Computed values

We ran HSEsol on trigonal ZnMgGeSeBrCl3 (P3m1) and found that its net moment per formula unit is 0.00 μB.

When tetragonal La2BaS4 (I-42d) is calculated with r2SCAN+rVV10, the magnetic moment is 0.00 μB/formula unit.

When tetragonal FeSr3TeO7 (I4mm) is calculated with GGA-PBE (remark: another spin order may be lower), the net moment per formula unit is 4.52 μB.

We ran r2SCAN+rVV10 on Ti4CoPd (P4/mmm) and found that its magnetic moment is 0.59 μB/formula unit.

We ran r2SCAN+U on triclinic W16CuSr7O48 (P1) and found that its total magnetic moment per formula unit is 15.00 μB.

We ran r2SCAN+U+rVV10 on Cs2TlMnCl6 (Fm-3m) and found that its magnetic moment is 0.00 μB per formula unit.

When KFeCrS3 (P21/m) is calculated with r²SCAN, the total spin moment is 1.00 μB per formula unit.

We ran GGA-PBEsol on LaBi2FeO6 (R3) (remark: another spin order may be lower) and found that its total spin moment is 5.0 μB per formula unit.

When Ag2CrInO4 (C2/m) is calculated with HSE06 (remark: not the ground state), the total spin moment per formula unit is 0.00 μB.

We ran rev-vdW-DF2 on OsHBr4Cl2 (P-1) (remark: another spin order may be lower) and found that its magnetic moment per formula unit is 2.83 μB.

When K2BiIrO6 (Fm-3m) is calculated with r²SCAN, the total spin moment is 2.02 μB per formula unit.

We ran r²SCAN on monoclinic SrCaO4 (C2/m) and found that its net magnetic moment is 0.00 μB per formula unit.

When Sc5FeN6 (P-3m1) is calculated with AM05 (remark: another spin order may be lower), the total spin moment per formula unit is 1.00 μB.

We ran r2SCAN+rVV10 on hexagonal BiHgRb (P63/mmc) and found that its total magnetic moment is 0.00 μB/formula unit.

When Mg2CrBr6 (C2/m) is calculated with r2SCAN+U+rVV10, the total magnetic moment is 0.00 μB per formula unit.

When CdGaON (Pmc21) is calculated with r²SCAN, the net moment per formula unit is 0.00 μB.

When L12 CrPt3 (Pm-3m) is calculated with HSE06, the net magnetisation per formula unit is 2.63 μB.

When Y4RuIr3 (P4/mmm) is calculated with r²SCAN, the magnetic moment is 0.00 μB per formula unit.

We ran r²SCAN on hexagonal BeCaGe (P63/mmc) and found that its total spin moment per formula unit is 0.00 μB.

When tetragonal CuNi2Pd4Co (P4mm) is calculated with HSE06 (remark: another spin order may be lower), the total spin moment is 5.67 μB per formula unit.

When KYbW2O8 (C2/c) is calculated with r²SCAN, the total magnetic moment per formula unit is 1.00 μB.

We ran optB86b-vdW on orthorhombic SnCaSe2 (Cmcm) and found that its total magnetic moment is 0.00 μB per formula unit.

When tetragonal Rh7AsP3 (I4/mmm) is calculated with GGA-PBEsol, the total magnetic moment is 0.00 μB/formula unit.

When hexagonal Ga2Co3Y (P6/mmm) is calculated with r²SCAN, the net moment per formula unit is 0.00 μB.

We ran r²SCAN on post-perovskite IrNaO3 and found that its net magnetisation per formula unit is 0.00 μB.

We ran HSE06 on orthorhombic Sn3PtO8 (Cmmm) and found that its net moment is 0.00 μB/formula unit.

When trigonal vanadium dibromide (P-3m1) is calculated with HSE06+D3, the magnetic moment is 0.00 μB/formula unit.

When tetragonal AlCo4Ti3 (P4/mmm) is calculated with LDA (VWN), the magnetic moment per formula unit is 1.59 μB.

When SrMn3O4 (P3121) is calculated with r2SCAN+U (remark: the magnetic order is undecided), the total magnetic moment is 0.00 μB per formula unit.

When tetragonal PbPd2La2 (P4/mbm) is calculated with r2SCAN+rVV10, the magnetic moment per formula unit is 0.00 μB.

We ran r²SCAN on orthorhombic CdMgP4 (F222) and found that its net moment is 0.00 μB/formula unit.

When VW3S4Te4 (P3m1) is calculated with TPSS (remark: another spin order may be lower), the magnetic moment is 0.86 μB/formula unit.